Calculated properties

At the r²SCAN+rVV10 level, Li4HgP2 [Cc, No. 9] shows a calculated density of 4.43 g/cm3, an energy relative to competing phases of 30 meV atom⁻¹ and a cohesive energy E_c of 2.64 eV/atom.

At the DFT-r2SCAN level, Cr2Mo2N3 [P-3m1, No. 164] shows a calculated density of 7.84 g/cm3, an energy relative to competing phases of 34 meV atom⁻¹, a cohesive energy E_c of 5.27 eV/atom and a DOS at the Fermi level of 0.35 per eV per atom.

At the DFT-r2SCAN level, Ti6MoCu [I4/mmm, No. 139] shows a calculated density of 5.72 g/cm3.

At the DFT-r2SCAN level, Cu7Fe10TcO24 [C2/m, No. 12] shows a calculated density of 5.56 g/cm3, an energy relative to competing phases of 36 meV atom⁻¹ and a cohesive energy E_c of 4.88 eV/atom.

According to DFT-r2SCAN, La2IrPd3As4 [P-4m2, No. 115] has a calculated density of 9.29 g/cm3.

According to DFT-r2SCAN, MgZn3O4 [Pmc21, No. 26] has a calculated density of 5.00 g/cm3 and a cohesive energy E_c of 4.13 eV/atom.

According to r²SCAN+rVV10, non-crystalline (Al2O3)0.399(SiO2)0.35(MgO)0.252 (remark: a learned potential made the glass) has a mass density (ρ) of 2.932 g/cm3, a modulus of elasticity of 121.786 GPa, an avg. CN of cations of 4.517, a bond length averaged over all bonds of 1.819 angstrom and an energy of formation ΔE_f of -3.107 eV/atom.

At the r²SCANh level, LiNb6O12 [C2/c, No. 15] shows a calculated density of 5.88 g/cm3 and an energy relative to competing phases of 72 meV atom⁻¹.

At the DFT-r2SCAN level, BaVO3 [P63/mmc, No. 194] shows a calculated density of 6.18 g/cm3, an energy relative to competing phases of 40 meV atom⁻¹, a cohesive energy E_c of 6.04 eV/atom and a DOS at the Fermi level of 0.12 per eV per atom.

At the r²SCAN+rVV10 level, InSbSe3 [Cmc21, No. 36] (remark: elastically unstable) shows a calculated density of 5.88 g/cm3. In experiments on InSbSe3 (α, orthorhombic), the density is 6.07 g/cm³.

At the optB88-vdW level, monoclinic TaTe2 [C2/m, No. 12] shows a calculated density of 8.87 g/cm3, an energy relative to competing phases of -45 meV atom⁻¹ and a DOS at the Fermi level of 0.38 per eV per atom. In the lab, TaTe2 (C2/m) shows a density of 9.4 g/cm³.

At the DFT-PBEsol level, Gd3Ni3Al2Ga [Amm2] shows a calculated density of 8.063 g/cm3, a mean NN distance of 2.662 angstrom, a cell parameter a of 3.892 angstrom, a lattice parameter b of 11.89 angstrom, a unit-cell parameter c of 6.867 angstrom and an average distance between Al and its 12 nearest neighbours of 2.903 angstrom.

According to DFT-r2SCAN, La4Sb5 [P-43m, No. 215] (NSP calculation) has a calculated density of 6.11 g/cm3, a cohesive energy E_c of 4.22 eV/atom and a DOS at the Fermi level of 0.751 per eV per atom.

At the DFT-r2SCAN level, CeHSe [I41md, No. 109] shows a calculated density of 6.35 g/cm3, an energy relative to competing phases of 19 meV atom⁻¹ and a cohesive energy E_c of 4.59 eV/atom.

According to r²SCAN+rVV10, Ga4BiAs3 [P-43m] has a calculated density of 6.02 g/cm3, an energy relative to competing phases of 57 meV atom⁻¹, a cohesive energy E_c of 3.26 eV/atom and a DOS at the Fermi level of 0.00 per eV per atom.

At the DFT-r2SCAN level, TlCrTe2 [P-3m1, No. 164] shows a calculated density of 7.30 g/cm3, an energy relative to competing phases of -17 meV atom⁻¹, a cohesive energy E_c of 2.97 eV/atom and a DOS at the Fermi level of 0.23 per eV per atom.

According to a learned potential, non-crystalline Si0.63La0.37O1.44N0.25 has a mass density (ρ) of 4.101 g/cm3, an atomic density (N) of 69.446 atoms/nm³ and a cation coordination number (average) of 5.180.

According to r²SCAN+U, Lu2MnO4 [P21/c, No. 14] has a calculated density of 8.51 g/cm3.

At the DFT-r2SCAN level, Zr5Ga4 [P63/mcm, No. 193] shows a calculated density of 6.97 g/cm3, an energy relative to competing phases of 49 meV atom⁻¹, a cohesive energy E_c of 5.04 eV/atom and a DOS at the Fermi level of 0.85 per eV per atom.

According to DFT-r2SCAN, BiO(PO4) [P212121, No. 19] has a calculated density of 5.18 g/cm3, an energy relative to competing phases of 249 meV atom⁻¹ and a cohesive energy E_c of 4.38 eV/atom.

At the DFT-r2SCAN level, Ti3GeO8 [C222, No. 21] shows a calculated density of 4.26 g/cm3, an energy relative to competing phases of 30 meV atom⁻¹ and a cohesive energy E_c of 6.31 eV/atom.

At the DFT-r2SCAN level, BaGdFe3B3F [P4/nmm] shows a calculated density of 6.74 g/cm3, an energy relative to competing phases of 137 meV atom⁻¹, a cohesive energy E_c of 5.23 eV/atom and a DOS at the Fermi level of 0.37 per eV per atom.

At the r²SCAN+U level, YCoW2O8 [P2, No. 3] shows a calculated density of 7.48 g/cm3.

At the DFT-r2SCAN level, Cd2PbSe2S2 [Fmm2, No. 42] shows a calculated density of 5.378 g/cm3, a mean NN distance of 2.566 angstrom, a cell parameter a of 8.313 angstrom, a lattice parameter b of 8.499 angstrom, a unit-cell parameter c of 11.43 angstrom and an average distance from the Pb site to its 4 nearest neighbors of 2.586 angstrom.

At the DFT-r2SCAN level, Ti2CuAl [Amm2, No. 38] shows a calculated density of 4.994 g/cm3, a mean NN distance of 2.558 angstrom, a cell parameter a of 3.994 angstrom, a lattice parameter b of 2.992 angstrom, a unit-cell parameter c of 10.37 angstrom and an average distance from the Ti site to its 13 nearest neighbors of 2.865 angstrom.

At the r²SCAN+rVV10 level, Na3AgTe2 [Ibam, No. 72] shows a calculated density of 3.80 g/cm3, an energy relative to competing phases of 62 meV atom⁻¹ and a cohesive energy E_c of 2.74 eV/atom.

According to DFT-r2SCAN, Ti3In [P4/mmm, No. 123] has a calculated density of 5.914 g/cm3, a mean NN distance of 2.835 angstrom, a cell parameter a of 3.270 angstrom, a unit-cell parameter c of 6.786 angstrom and an average first-shell bond length around the Ti site of 2.953 angstrom.

At the DFT-r2SCAN level, BiAsO3 [P21/c, No. 14] shows a calculated density of 6.50 g/cm3, an energy relative to competing phases of 29 meV atom⁻¹ and a cohesive energy E_c of 4.05 eV/atom.

At the r²SCAN+rVV10 level, Ba2In2Te3 [I213, No. 199] shows a calculated density of 5.21 g/cm3, an energy relative to competing phases of 144 meV atom⁻¹ and a cohesive energy E_c of 3.64 eV/atom.

According to DFT-r2SCAN, a-Co61Hf9Fe5B25 (at.%) (remark: a learned potential made the glass) has a mass density (ρ) of 9.220 g/cm3 and an energy of formation ΔE_f of -0.087 eV/atom.

According to DFT-r2SCAN, HfTi3Zn2 [P4mm] has a calculated density of 7.399 g/cm3, a mean NN distance of 2.768 angstrom, a cell parameter a of 3.095 angstrom, a unit-cell parameter c of 10.61 angstrom and an average first-shell bond length around the Zn site of 2.908 angstrom.

According to DFT-r2SCAN, NiAl [Pmmn, No. 59] has a calculated density of 5.997 g/cm3, a mean NN distance of 2.458 angstrom, a cell parameter a of 2.842 angstrom, a lattice parameter b of 12.35 angstrom, a unit-cell parameter c of 4.055 angstrom and a closest interatomic contact involving nickel of 2.446 angstrom. As measured, NiAl (Pm-3m) has a density of 5.86 g/cm³.